crystal & symmetry & system & functional & remark & result \\
\hline
NaCr$_{2}$Cl$_{6}$ & C2/m & - & r2SCAN+U & - & quadrupole coupling size (Cr) 19.0 MHz; highest NQR line (Cr) 9.50 MHz \\
K$_{2}$TiO$_{3}$ & Cmcm & Ta dopant on a Ti site, in the growth environment that most promotes this defect & r2SCAN with HSE06 band edges & further charges may be stable & formation energy with Fermi level at valence band top (charge +1) -3.56 eV \\
NiPt6Ag & P4/mmm & - & r²SCAN & - & log moment slope with log volume 0.87; hydrostatic bulk modulus 235 GPa \\
Cu$_{5}$HgSn$_{2}$Te$_{4}$Se$_{4}$ & P2 & - & linear response in r2SCAN & - & electron-phonon coupling λ in r2SCAN 0.16 \\
CuAl2-type Ta$_{2}$Ni & I4/mcm & (100)-oriented surface, slab thickness = 6.2 Å & r²SCAN & - & mean distance to the nearest neighbour 2.500 Å; distance between the film's outermost nuclei 4.512 Å; shortest distance between two atoms 2.421 Å \\
FePt$_{6}$Ag & P4/mmm & - & r²SCAN & - & plasma frequency 5.69 eV; rms Fermi velocity 4.88 ×10⁵ m/s; resistivity times mean free path 8.50 ×10⁻¹⁶ Ω m²; lowest plasma frequency 5.29 eV; highest plasma frequency 5.88 eV; resistivity times mean free path along best axis 7.95 ×10⁻¹⁶ Ω m² \\
MgRh$_{2}$Sb & I4/mmm & - & r²SCAN & - & permittivity at 633 nm (ε1) 3.1; permittivity at 633 nm (ε2) 15 \\
Ba$_{2}$Ag$_{3}$ZnAl$_{4}$ & P$\bar{4}$m2 & - & r²SCAN & - & resistivity times mean free path along worst axis 25.4 ×10⁻¹⁶ Ω m² \\
Ca$_{2}$Mg$_{6}$Zn & C2/m & - & r²SCAN & - & states at the Fermi level 0.48 per eV per atom \\
Pt5Ag & P4/mmm & +0.8% biaxial strain in the (100) plane & GGA-PBEsol & - & volume 15 Å³/atom \\
YRh$_{4}$O$_{8}$ & R$\bar{3}$m & - & r²SCAN & - & colour CIELAB (L*) 56; colour CIELAB (a*) -3; colour CIELAB (b*) -5; colour CIELAB (C*) 6 \\
a-Si$_{0.519}$N$_{0.481}$:H (19 at.% H, 2.081 g/cc) & - & - & r²SCAN & a learned potential made the glass & static dielectric constant 6.816 \\
GaAl$_{2}$(PO$_{4}$)$_{3}$ & C2 & p-type conduction & HSE06 + SOC & The holes are so heavy that they may hop rather than move in bands, which the calculation assumes & highest power factor over relaxation time (300 K) 9.1 ×10¹⁰ W/(m K² s) \\
hexagonal La$_{2}$O$_{3}$ & P$\bar{3}$m1 & Ge–F complex (Ge$_\text{La}$–F$_\text{O}$) & r²SCAN & - & binding energy (positive if they attract) (F_O(+1) + Ge_La(+1) → F_O–Ge_La(+2)) 0.28 eV; binding energy (positive if they attract) (F_O(+1) + Ge_La(-1) → F_O–Ge_La(0)) 0.36 eV \\
V$_{3}$WMn$_{4}$ & Pmmm & - & HSE & - & density of states within about 0.4 eV of the Fermi level 0.354 states/eV per atom \\
NdS$_{2}$ & P2$_{1}$/c & - & r²SCAN & - & electron mass (along c) 0.32 m_e; electron mass (along b) 0.34 m_e; electron mass (along a) 0.59 m_e \\
LiCd$_{2}$InSe$_{2}$S$_{2}$ & Pmc2$_{1}$ & - & HSE & - & calculated least direct gap 1.94 eV \\
Cs$_{2}$KRbPt$_{2}$C$_{4}$ & Cm & -3% biaxial strain parallel to (010), zero out-of-plane strain & GGA-PBEsol & - & lowest optical phonon at the zone centre (negative if imaginary) -26.48 cm⁻¹ \\
InTa$_{4}$Te$_{6}$Se$_{2}$ & Imm2 & - & r2SCAN+rVV10 & - & magnetisation 0.034 T \\
CaLa$_{2}$Se$_{4}$ & P2/m & at T = 600 K & r2SCAN+rVV10 & - & median speed (heat carriers along the worst direction) 1.2 km/s; median lifetime (heat carriers along the worst direction) 6.8 ps \\
Ta$_{2}$NbRu & P4/mmm & - & r²SCAN & - & states at the Fermi level 0.44 per eV per atom \\
ZnMn3O(PO4)3 & P21/m & - & r2SCAN+U & - & electron density of states mass 2.6 m_e; effective density of conduction states at 300 K 1e+20 per cm³; distance to the next conduction band of its spin 0.13 eV; distance to the conduction bottom of the other spin 0.37 eV; hole mass 2.8 m_e; hole density of states mass 3.4 m_e \\
CdIn$_{2}$I$_{2}$Cl$_{2}$ & C2/m & - & r2SCAN+rVV10 shifted to the HSE06 gap & - & onset of direct absorption at 1 per μm 2.90 eV; calculated onset above band gap 0.15 eV; onset of direct absorption at 10 per μm 3.37 eV; direct absorption at 589 nm 0.00 per μm; efficiency of an ideal solar cell 0.5 μm thick by direct absorption 5.9 % \\
Sc$_{4}$SeS$_{5}$ & C2/m & (201)-oriented surface, top layer a half layer of Se, then S, from the bulk band edges & r²SCAN & - & surface ionization energy 6.3 eV \\